First-principles data

1. AgAu5Sn6 (C2/m): r2SCAN meta-GGA imaginary part of the interband dielectric function at 3 eV 9.7, imaginary part of the interband dielectric function at 5 eV 3.7
2. ScPd2Al (P4/mmm): r2SCAN meta-GGA imaginary part of the interband dielectric function at 0.5 eV 26, imaginary part of the interband dielectric function at 0.75 eV 26, imaginary part of the interband dielectric function at 1 eV 25, imaginary part of the interband dielectric function at 1.25 eV 22, imaginary part of the interband dielectric function at 1.5 eV 13, imaginary part of the interband dielectric function at 2 eV 6.3
3. Mo2P3 (C2/m): r2SCAN meta-GGA imaginary part of the interband dielectric function at 0.5 eV 44, imaginary part of the interband dielectric function at 0.75 eV 26, imaginary part of the interband dielectric function at 1 eV 19, imaginary part of the interband dielectric function at 1.25 eV 20, imaginary part of the interband dielectric function at 1.5 eV 20, imaginary part of the interband dielectric function at 2 eV 16
4. Mg5Pt4Au (P4/mmm): r2SCAN meta-GGA imaginary part of the interband dielectric function at 3 eV 8.2, imaginary part of the interband dielectric function at 5 eV 4.3
5. HfTi2TaN4 (P2/m): r2SCAN meta-GGA imaginary part of the interband dielectric function at 0.5 eV 66, imaginary part of the interband dielectric function at 0.75 eV 17, imaginary part of the interband dielectric function at 1 eV 8.2, imaginary part of the interband dielectric function at 1.25 eV 5.8, imaginary part of the interband dielectric function at 1.5 eV 4.7, imaginary part of the interband dielectric function at 2 eV 2.6
6. Rh5Zn6 (Immm): r2SCAN meta-GGA imaginary part of the interband dielectric function at 3 eV 10, imaginary part of the interband dielectric function at 5 eV 7.1
7. Y4PtGa3 (Pmm2): r2SCAN meta-GGA imaginary part of the interband dielectric function at 0.5 eV 67, imaginary part of the interband dielectric function at 0.75 eV 40, imaginary part of the interband dielectric function at 1 eV 32, imaginary part of the interband dielectric function at 1.25 eV 25, imaginary part of the interband dielectric function at 1.5 eV 19, imaginary part of the interband dielectric function at 2 eV 15
8. SrIrIn3 (P21/m): r2SCAN meta-GGA imaginary part of the interband dielectric function at 3 eV 9.7, imaginary part of the interband dielectric function at 5 eV 6.4
9. Hf2V3W (R-3m): r2SCAN meta-GGA imaginary part of the interband dielectric function at 3 eV 19, imaginary part of the interband dielectric function at 5 eV 8.8
10. Ba3NiC4 (C2/m): r2SCAN meta-GGA imaginary part of the interband dielectric function at 3 eV 4.3, imaginary part of the interband dielectric function at 5 eV 3.9
11. CaPt6Ga4 (P-6m2): r2SCAN meta-GGA imaginary part of the interband dielectric function at 0.5 eV 88, imaginary part of the interband dielectric function at 0.75 eV 55, imaginary part of the interband dielectric function at 1 eV 32, imaginary part of the interband dielectric function at 1.25 eV 23, imaginary part of the interband dielectric function at 1.5 eV 25, imaginary part of the interband dielectric function at 2 eV 19
12. Hf3Ir5B2 (P4/mbm): r2SCAN meta-GGA imaginary part of the interband dielectric function at 3 eV 22, imaginary part of the interband dielectric function at 5 eV 12
13. Mn5Co3 (Cmmm): r2SCAN meta-GGA imaginary part of the interband dielectric function at 0.5 eV 49, imaginary part of the interband dielectric function at 0.75 eV 37, imaginary part of the interband dielectric function at 1 eV 37, imaginary part of the interband dielectric function at 1.25 eV 35, imaginary part of the interband dielectric function at 1.5 eV 37, imaginary part of the interband dielectric function at 2 eV 22
14. PtCu2Au (P4/mmm): r2SCAN meta-GGA imaginary part of the interband dielectric function at 3 eV 10, imaginary part of the interband dielectric function at 5 eV 5.9
15. Rh12Si5 (I4/m): r2SCAN meta-GGA imaginary part of the interband dielectric function at 3 eV 14, imaginary part of the interband dielectric function at 5 eV 7.4
16. WPd2Ag (P4/mmm): r2SCAN meta-GGA imaginary part of the interband dielectric function at 0.5 eV 79, imaginary part of the interband dielectric function at 0.75 eV 47, imaginary part of the interband dielectric function at 1 eV 36, imaginary part of the interband dielectric function at 1.25 eV 28, imaginary part of the interband dielectric function at 1.5 eV 25, imaginary part of the interband dielectric function at 2 eV 19
17. Sc5HfPd6 (Immm): r2SCAN meta-GGA imaginary part of the interband dielectric function at 0.5 eV 16, imaginary part of the interband dielectric function at 0.75 eV 8.5, imaginary part of the interband dielectric function at 1 eV 14, imaginary part of the interband dielectric function at 1.25 eV 11, imaginary part of the interband dielectric function at 1.5 eV 7.5, imaginary part of the interband dielectric function at 2 eV 5.2
18. LaPd2BiAs (P4/nmm): r2SCAN meta-GGA imaginary part of the interband dielectric function at 3 eV 11, imaginary part of the interband dielectric function at 5 eV 8.1
19. BiHfSnO6 (P42nm): r2SCAN meta-GGA imaginary part of the interband dielectric function at 0.5 eV 0.67, imaginary part of the interband dielectric function at 0.75 eV 0.01, imaginary part of the interband dielectric function at 1 eV 0.00, imaginary part of the interband dielectric function at 1.25 eV 0.00, imaginary part of the interband dielectric function at 1.5 eV 0.06, imaginary part of the interband dielectric function at 2 eV 2.2
20. Hf4NiIr3 (I4/mmm): r2SCAN meta-GGA imaginary part of the interband dielectric function at 0.5 eV 77, imaginary part of the interband dielectric function at 0.75 eV 54, imaginary part of the interband dielectric function at 1 eV 33, imaginary part of the interband dielectric function at 1.25 eV 22, imaginary part of the interband dielectric function at 1.5 eV 17, imaginary part of the interband dielectric function at 2 eV 12
21. La3NiIr2Sn3 (P-62m): r2SCAN meta-GGA imaginary part of the interband dielectric function at 3 eV 18, imaginary part of the interband dielectric function at 5 eV 9.9
22. ZrNbNi2Ge4 (P4mm): r2SCAN meta-GGA imaginary part of the interband dielectric function at 0.5 eV 57, imaginary part of the interband dielectric function at 0.75 eV 50, imaginary part of the interband dielectric function at 1 eV 35, imaginary part of the interband dielectric function at 1.25 eV 29, imaginary part of the interband dielectric function at 1.5 eV 28, imaginary part of the interband dielectric function at 2 eV 24
23. Ca3PdSi3 (C2/m): r2SCAN meta-GGA imaginary part of the interband dielectric function at 0.5 eV 28, imaginary part of the interband dielectric function at 0.75 eV 18, imaginary part of the interband dielectric function at 1 eV 13, imaginary part of the interband dielectric function at 1.25 eV 13, imaginary part of the interband dielectric function at 1.5 eV 11, imaginary part of the interband dielectric function at 2 eV 12
24. Mg4Zn3Sn (P4/mmm): r2SCAN meta-GGA imaginary part of the interband dielectric function at 0.5 eV 83, imaginary part of the interband dielectric function at 0.75 eV 48, imaginary part of the interband dielectric function at 1 eV 29, imaginary part of the interband dielectric function at 1.25 eV 17, imaginary part of the interband dielectric function at 1.5 eV 31, imaginary part of the interband dielectric function at 2 eV 20
25. VPt2Al4 (R-3m): r2SCAN meta-GGA imaginary part of the interband dielectric function at 0.5 eV 21, imaginary part of the interband dielectric function at 0.75 eV 36, imaginary part of the interband dielectric function at 1 eV 25, imaginary part of the interband dielectric function at 1.25 eV 14, imaginary part of the interband dielectric function at 1.5 eV 10, imaginary part of the interband dielectric function at 2 eV 9.6
26. TiTaAu (P4/nmm): r2SCAN meta-GGA imaginary part of the interband dielectric function at 0.5 eV 39, imaginary part of the interband dielectric function at 0.75 eV 27, imaginary part of the interband dielectric function at 1 eV 25, imaginary part of the interband dielectric function at 1.25 eV 28, imaginary part of the interband dielectric function at 1.5 eV 26, imaginary part of the interband dielectric function at 2 eV 28
27. La3PtTe2 (I4/mmm): r2SCAN+rVV10 imaginary part of the interband dielectric function at 0.5 eV 27, imaginary part of the interband dielectric function at 0.75 eV 16, imaginary part of the interband dielectric function at 1 eV 9.2, imaginary part of the interband dielectric function at 1.25 eV 4.5, imaginary part of the interband dielectric function at 1.5 eV 3.8, imaginary part of the interband dielectric function at 2 eV 3.5
28. Rh2TaGe (Cmcm): r2SCAN meta-GGA imaginary part of the interband dielectric function at 3 eV 23, imaginary part of the interband dielectric function at 5 eV 13
29. Ni2CuB (C2/m): r2SCAN meta-GGA imaginary part of the interband dielectric function at 0.5 eV 58, imaginary part of the interband dielectric function at 0.75 eV 43, imaginary part of the interband dielectric function at 1 eV 38, imaginary part of the interband dielectric function at 1.25 eV 32, imaginary part of the interband dielectric function at 1.5 eV 29, imaginary part of the interband dielectric function at 2 eV 16
30. La5Au2Si2 (Cmce): r2SCAN meta-GGA imaginary part of the interband dielectric function at 0.5 eV 84, imaginary part of the interband dielectric function at 0.75 eV 52, imaginary part of the interband dielectric function at 1 eV 33, imaginary part of the interband dielectric function at 1.25 eV 23, imaginary part of the interband dielectric function at 1.5 eV 19, imaginary part of the interband dielectric function at 2 eV 14
31. TaNbW (Fmm2): r2SCAN meta-GGA imaginary part of the interband dielectric function at 3 eV 19, imaginary part of the interband dielectric function at 5 eV 20
32. LaIrAl4Si2 (P4/mmm): r2SCAN meta-GGA imaginary part of the interband dielectric function at 0.5 eV 35, imaginary part of the interband dielectric function at 0.75 eV 27, imaginary part of the interband dielectric function at 1 eV 26, imaginary part of the interband dielectric function at 1.25 eV 29, imaginary part of the interband dielectric function at 1.5 eV 25, imaginary part of the interband dielectric function at 2 eV 24